Tl-1201 (TlSr2CuO5) (P4/mmm) by r2SCAN+rVV10 → width of the photon-energy interval showing hyperbolic behaviour 0.06 eV, chroma 7, CIELAB lightness 51, CIELAB a* 5, CIELAB yellow-blue coordinate b* 4, smallest eigenvalue of the plasma frequency tensor 1.16 eV
orthorhombic BaPb (Cmcm) by r2SCAN+rVV10 → width of the photon-energy interval showing hyperbolic behaviour 0.03 eV, chroma 6, CIELAB lightness 74, CIELAB a* -1, CIELAB yellow-blue coordinate b* -6, smallest eigenvalue of the plasma frequency tensor 1.07 eV
hexagonal SrPtBi (P-6m2) by r2SCAN+rVV10 → width of the photon-energy interval showing hyperbolic behaviour 0.00 eV, chroma 10, CIELAB lightness 67, CIELAB a* -1, CIELAB yellow-blue coordinate b* -10, smallest eigenvalue of the plasma frequency tensor 4.14 eV
Mg2PdP (Fm-3m) by r2SCAN meta-GGA → width of the photon-energy interval showing hyperbolic behaviour 0.00 eV, chroma 3, CIELAB lightness 82, CIELAB a* -3, CIELAB yellow-blue coordinate b* 1, smallest eigenvalue of the plasma frequency tensor 6.88 eV
rhombohedral YHI (R-3m) by r2SCAN meta-GGA → width of the photon-energy interval showing hyperbolic behaviour 0.00 eV, chroma 7, CIELAB lightness 64, CIELAB a* -1, CIELAB yellow-blue coordinate b* -7, solar absorptance αs (flat surface) 71 %
tetragonal Rh4SiP (P4/mmm) by r2SCAN meta-GGA → width of the photon-energy interval showing hyperbolic behaviour 0.00 eV, chroma 7, CIELAB lightness 75, CIELAB a* -2, CIELAB yellow-blue coordinate b* -6, smallest eigenvalue of the plasma frequency tensor 7.18 eV
hexagonal CaAs (P6_3/mmc) by r2SCAN+rVV10 → width of the photon-energy interval showing hyperbolic behaviour 1.65 eV, chroma 10, CIELAB lightness 67, CIELAB a* 9, CIELAB yellow-blue coordinate b* -6, smallest eigenvalue of the plasma frequency tensor 1.09 eV
tetragonal MgRuGe (P4/nmm) by r2SCAN meta-GGA → width of the photon-energy interval showing hyperbolic behaviour 0.15 eV, chroma 10, CIELAB lightness 77, CIELAB a* 1, CIELAB yellow-blue coordinate b* 10, smallest eigenvalue of the plasma frequency tensor 1.21 eV
cubic Li2TlGe (Fm-3m) by r2SCAN meta-GGA → width of the photon-energy interval showing hyperbolic behaviour 0.00 eV, chroma 1, CIELAB lightness 94, CIELAB a* 0.00, CIELAB yellow-blue coordinate b* 1, smallest eigenvalue of the plasma frequency tensor 7.79 eV
antiperovskite Y3InC by r2SCAN+rVV10 → width of the photon-energy interval showing hyperbolic behaviour 0.00 eV, chroma 8, CIELAB lightness 72, CIELAB a* 4, CIELAB yellow-blue coordinate b* -7, solar absorptance αs (flat surface) 55 %
hexagonal ScCuGe (P-62m) by r2SCAN+rVV10 → width of the photon-energy interval showing hyperbolic behaviour 0.00 eV, chroma 2, CIELAB lightness 75, CIELAB a* 0.00, CIELAB yellow-blue coordinate b* 2, smallest eigenvalue of the plasma frequency tensor 1.51 eV
Li15Cu8Sn6 (P-3) by r2SCAN meta-GGA → width of the photon-energy interval showing hyperbolic behaviour 0.00 eV, chroma 20, CIELAB lightness 76, CIELAB a* -13, CIELAB yellow-blue coordinate b* 16, smallest eigenvalue of the plasma frequency tensor 2.29 eV
monoclinic TaNbS4 (P2/m) by r2SCAN meta-GGA → width of the photon-energy interval showing hyperbolic behaviour 0.11 eV, chroma 23, CIELAB lightness 69, CIELAB a* 1, CIELAB yellow-blue coordinate b* 23, solar absorptance αs (flat surface) 55 %
cubic Ca3MgPd (Pm-3m) by r2SCAN meta-GGA → width of the photon-energy interval showing hyperbolic behaviour 0.00 eV, chroma 4, CIELAB lightness 89, CIELAB a* 2, CIELAB yellow-blue coordinate b* 4, smallest eigenvalue of the plasma frequency tensor 4.15 eV